Calculated properties

Ta$_{3}$Ga$_{7}$ in No. 12 / DFT-r2SCAN / absorption of a small sphere in water (400 to 700 nm): 11 μm²/μm³ / absorption of a small sphere in water (700 to 1350 nm): 4.3 μm²/μm³
B2 NiAl in Pm-3m / r2SCAN+rVV10 / density of states within about 0.2 eV of the Fermi level: 0.401 states/eV per atom / mean Fermi velocity: 7.177 10⁵ m/s
Ti$_{4}$GeC$_{2}$S in No. 187 / DFT-r2SCAN / states at the Fermi level per eV per atom of its element (Ti 3d): 0.66 / states at the Fermi level per eV per atom of its element (Ge 4s): 0.029 / states at the Fermi level per eV per atom of its element (Ge 4p): 0.30 / states at the Fermi level per eV per atom of its element (C 2p): 0.054 / states at the Fermi level per eV per atom of its element (S 3p): 0.043
C5H8LiNO4 in P212121 / r2SCAN+rVV10 shifted to the HSE06 gap / refractive index at 589 nm (along a): 1.58 / refractive index at 589 nm (along b): 1.65 / refractive index at 589 nm (along c): 1.60
C$_{6}$H$_{8}$Cl$_{2}$CuN$_{4}$ in No. 2 / r2SCAN+rVV10 / hole mass (along a): 1.0 m_e
Ca$_{2}$Cu$_{3}$AlGe$_{4}$ in No. 115 / optB88-vdW / density of states within about 0.2 eV of the Fermi level: 0.264 states/eV per atom
Mg(H$_{2}$SO$_{4}$)$_{2}$(HSO$_{4}$)$_{2}$ (001) in No. 14, O termination above HO (out of HO$_{2}$), H (out of HO$_{2}$), O, O, half a layer of S, HO, 2 O (out of HO$_{2}$), O (out of HO$_{2}$) and Mg / r2SCAN+rVV10 / surface energy: 0.42 J/m²
tetragonal barium dioxide in No. 139 / DFT-r2SCAN / electron Frohlich coupling: 3.14 / electron polaron binding: 142 meV / electron polaron mass: 1.2 m_e / hole Frohlich coupling: 7.47 / mean longitudinal polar phonon: 43 meV
ternary skutterudite Rh2Ge3Se3 in R-3, Rh vacancy, site 18f at 0.0 0.5 0.25 / r2SCAN with HSE06 band edges / unpaired electrons (charge -1): 0.00 / unpaired electrons (charge -2): 1 / unpaired electrons (charge -3): 0.00
amorphous indium germanium oxide (In$_{0.85}$Ge$_{0.15}$O$_{1.575}$) / r2SCAN with HSE06's shift (remark: a learned potential made the glass) / refractive index at 633 nm: 2.086
BaSn in No. 63 / DFT-r2SCAN / shear modulus: 18.0 GPa / Young's modulus: 45.1 GPa / Poisson ratio: 0.25 / density: 5.32 g/cm³ / hydrostatic bulk modulus: 30.4 GPa / universal anisotropy index: 0.68
SrCuCrF$_{6}$ in No. 139 / r2SCAN+U / net moment: 0.33 μB per atom
Fm-3m TaC(100) on P-3m1 HfSe2(0001) / r2SCAN+rVV10 with HSE06 band edges (remark: this method failed a lab check: a barrier's change between two metals on one substrate) / electron barrier: 0.168 eV / hole barrier: 0.831 eV
SrHfSiO$_{5}$ in No. 15, free carriers (electrons) / HSE06 + spin-orbit coupling / Seebeck coefficient at 900 K (doping 1e+18 per cm³): -613 μV/K / Seebeck coefficient at 900 K (doping 1e+19 per cm³): -416 μV/K / Seebeck coefficient at 900 K (doping 1e+20 per cm³): -232 μV/K / Seebeck coefficient at 900 K (doping 1e+21 per cm³): -109 μV/K
Re5Ge3 in I4/mcm, (112) surface / DFT-r2SCAN (remark: perhaps lowered by a distortion) / surface energy: 1.14 J/m²
Li$_{2}$InGaTe$_{4}$ in No. 121 / PET-OMat-S (machine-learned potential) / lowest optical phonon at the zone centre (negative if imaginary): 48.06 cm⁻¹
amorphous Se-As-Ge (28 at.% As and 17 at.% Ge, balance Se) / r2SCAN+rVV10 (remark: a learned potential made the glass) / harmonic heat capacity (100 K): 0.220 J/(g K) / harmonic heat capacity (150 K): 0.265 J/(g K) / harmonic heat capacity (200 K): 0.288 J/(g K) / harmonic heat capacity (250 K): 0.300 J/(g K) / harmonic heat capacity (300 K): 0.307 J/(g K) / harmonic heat capacity (400 K): 0.315 J/(g K)
ordered CuI$_{0.5}$Cl$_{0.5}$ in No. 122 / DFT-r2SCAN / energy above hull: 55 meV/atom / cohesive energy: 2.94 eV/atom / density: 5.21 g/cm³ / formation energy with spin-orbit coupling: -0.347 eV/atom
Y3Mg9Rh2 in Immm / DFT-r2SCAN / permittivity at 633 nm (ε1): -9.5 / permittivity at 633 nm (ε2): 14
SrLuAgTe3 in Cmcm / r2SCAN+rVV10 / net moment: 0.00 μB per atom
half-Heusler ScNiBi in F-43m, electrons / HSE06 + spin-orbit coupling / Seebeck coefficient at 900 K (doping 1e+18 per cm³): -16 μV/K / Seebeck coefficient at 900 K (doping 1e+19 per cm³): -38 μV/K / Seebeck coefficient at 900 K (doping 1e+20 per cm³): -187 μV/K / Seebeck coefficient at 900 K (doping 1e+21 per cm³): -132 μV/K
Ca$_{4}$As$_{3}$ in No. 55, Sn-for-As substitution (Sn$_{\mathrm{As}}$), crystallographic site 4f, (x, y, z) = (0, 0.5, 0.12) / DD-RSH-CAM (remark: further charges may be stable) / transition level above valence band (0/-1): 0.26 eV / transition level below conduction band (0/-1): 0.98 eV
BaBOF3 in P21/c, holes / HSE06 + spin-orbit coupling (remark: The holes are so heavy that they may hop rather than move in bands, which the calculation assumes) / highest power factor over relaxation time (300 K): 6.5 ×10¹⁰ W/(m K² s) / highest power factor over relaxation time (600 K): 11 ×10¹⁰ W/(m K² s) / highest power factor over relaxation time (900 K): 12 ×10¹⁰ W/(m K² s)
TiTa$_{5}$W$_{4}$ in No. 123 / DFT-r2SCAN / energy of formation: -0.06 eV per atom